When BaZr(IO3)6 [P-1] is calculated with HSE, the calculated lowest direct bandgap is 4.82 eV, the calculated band gap with SOC is 4.71 eV and the calculated lowest direct energy gap with spin–orbit effects is 4.77 eV.

We ran r²SCANh on cubic double perovskite Sr2AlTaO6 and found that its calculated lowest direct bandgap is 5.07 eV, its calculated band gap with SOC is 4.96 eV, its calculated density is 6.78 g/cm^3 and its decomposition energy (negative if stable) is -56 meV/atom.